Crystal & Symmetry & System & Method & Remark & Result \\
\hline
Fe3Co2NiSi2 & P-4m2 & - & DFT-r2SCAN & - & net moment 1.41 μB/atom \\
Au$_4$Pt$_3$La$_2$ & Fmmm & - & DFT-r2SCAN & - & absorption of a small sphere in water (400 to 700 nm) 16 μm²/μm³; absorption of a small sphere in water (700 to 1350 nm) 4.2 μm²/μm³ \\
CoMnGe & P4/nmm & - & DFT-r2SCAN & - & interband ε2 (3 eV) 14; interband ε2 (5 eV) 7.5 \\
V2RhPd3 & Pmm2 & - & DFT-r2SCAN & - & plasma frequency 2.85 eV; rms Fermi velocity 2.45 ×10⁵ m/s; resistivity times mean free path 17.9 ×10⁻¹⁶ Ω m²; lowest plasma frequency 2.45 eV; highest plasma frequency 3.50 eV; resistivity times mean free path along best axis 13.8 ×10⁻¹⁶ Ω m² \\
RuAl & P2/m & - & DFT-r2SCAN & - & mean distance from the Ru site to its 12 nearest neighbours 2.705 Å \\
CoFeMoSi & F$\bar{4}$3m & - & PET-OMat-S (machine-learned potential) & - & volume 12.2 Å³/atom \\
IrRhP$_6$ & C2/m & - & DFT-HSE06 & - & theoretical band gap 0.25 eV \\
KNb3O8 & P21/c & - & DFT-r2SCAN & - & lattice thermal conductivity along a at 300 K by the Boltzmann equation in r2SCAN 1.98 W/(m K); lattice thermal conductivity along b at 300 K by the Boltzmann equation in r2SCAN 3.17 W/(m K); lattice thermal conductivity along c at 300 K by the Boltzmann equation in r2SCAN 1.57 W/(m K); free path beyond which half of the heat is carried at 300 K by the Boltzmann equation in r2SCAN 11.5 nm; mean lattice thermal conductivity with one isotope of each element at 300 K by the Boltzmann equation in r2SCAN 2.20 W/(m K); share of the heat-carrying phonons' scattering that is by four-phonon collisions at 300 K by the Boltzmann equation in r2SCAN 8.3 % \\
Ir$_{12}$YB$_6$ & R$\bar{3}$m & - & DFT-r2SCAN & - & states at the Fermi level per eV per atom of its element (Y 4d) 0.41; states at the Fermi level per eV per atom of its element (Ir 5d) 0.92; states at the Fermi level per eV per atom of its element (B 2p) 0.10 \\
Cd$_4$TeSe$_3$ & Pmm2 & for T = 300 K & r²SCAN+rVV10 & - & lattice thermal conductivity 3.7 W/(m K); isotopically pure lattice thermal conductivity 3.8 W/(m K); lattice thermal conductivity in 100 nm grains 2.0 W/(m K); lattice thermal diffusivity 2.8 mm²/s; isochoric heat capacity 1.34 MJ/(m³ K); heat capacity weighted anharmonic linewidth percent of frequency 3.0 \\
TiGe & P2$_1$3 & - & HISS & without LO-TO splitting & top optical phonon 316 cm-1 \\
BiNa$_2$RbCl$_6$ & R3 & - & DFT-HSE06 & - & theoretical least direct gap 5.15 eV; theoretical band gap with spin-orbit coupling 3.98 eV; theoretical least direct gap with spin-orbit coupling 4.00 eV \\
Rh$_2$ZnNa$_2$O$_6$ & C2/m & - & DFT-r2SCAN & - & field gradient Vzz (Na) -0.86 ×10²¹ V/m²; field gradient's asymmetry (Na) 0.31; quadrupole coupling size (Na) 2.17 MHz; highest NQR line (Na) 1.10 MHz; field gradient Vzz (Zn) -5.48 ×10²¹ V/m²; field gradient's asymmetry (Zn) 0.61 \\
AlMo$_3$Nb$_3$Ta & R3 & - & DFT-PBEsol & - & bulk modulus 212 GPa \\
BaSnSi3O9 & P-6c2 & Ba vacancy, in the growth that favours it most & r²SCAN with HSE06 band edges & further charges may be stable & formation energy with Fermi level in mid gap 2.12 eV \\
Rh$_3$Ni$_2$W & Cmmm & - & DFT-r2SCAN & - & interband ε2 (0.5 eV) 80; interband ε2 (0.75 eV) 74; interband ε2 (1 eV) 63; interband ε2 (1.25 eV) 55; interband ε2 (1.5 eV) 52; interband ε2 (2 eV) 39 \\
NbW2 & Fmmm & - & DFT-r2SCAN & - & nearest neighbours (W–W) 2.72 Å; nearest neighbours (Nb–Nb) 2.77 Å \\
MgSc2Se4 & I-42m & - & HSE06+BSE & - & binding energy of the lowest direct exciton 0.588 eV \\
ZrSSe & P21/m & -1.5% biaxial strain in the (100) plane & HSE06+D3 & - & longest distance from Se to its first shell of neighbours 2.680 Å; strain normal to the (100) plane 0.578 % \\
Ca$_4$AsI$_5$ & C2/m & - & r²SCAN+rVV10 & - & volume 35.7 Å³/atom \\
LiCd2InS4 & I-42m & - & r²SCAN shifted to the HSE06 gap & - & theoretical onset above band gap 0.02 eV; onset of direct absorption at 10 per μm 3.67 eV; direct absorption at 589 nm 0.00 per μm; efficiency of an ideal solar cell 0.5 μm thick by direct absorption 8.1 % \\
PdNaF$_3$ & P2$_1$/m & - & DFT-r2SCAN & - & field gradient Vzz (Na) -0.58 ×10²¹ V/m²; field gradient's asymmetry (Na) 0.31; quadrupole coupling size (Na) 1.46 MHz; highest NQR line (Na) 0.743 MHz \\
YNiGaAl3 & Cmcm & - & DFT-r2SCAN & - & field gradient Vzz (Y) 6.26 ×10²¹ V/m²; field gradient's asymmetry (Y) 0.06; field gradient Vzz (Ni) 2.17 ×10²¹ V/m²; field gradient's asymmetry (Ni) 0.47; quadrupole coupling size (Ni) 8.50 MHz; highest NQR line (Ni) 4.40 MHz \\
Mn$_4$V$_3$C$_5$(10$\bar{1}$0) slab & P$\bar{3}$m1 & - & DFT-r2SCAN & - & work function 4.02 eV \\